crystal & symmetry & theory & mean bond length at the Al site for 12-fold coordination [angstrom] \\
\hline
Ir$_{21}$Al$_2$Cd & Immm, no. 71 & DFT (r2SCAN) & 2.695 \\